With HSE06, we obtain for hexagonal IrSCl (space group P6_3mc) a complexity factor of the holes in HSE06 of 3.0, a hole mass in HSE06, in the lightest direction of 1.37 mₑ, a hole mass in HSE06, in the heaviest direction of 1.47 mₑ, a least vertical distance from the holes' band to the next, near its edge, in HSE06 of 0.17 eV, an assured complexity factor of the holes in HSE06 of 3.0 and an assured density-of-states mass of the holes in HSE06 of 2.96 mₑ.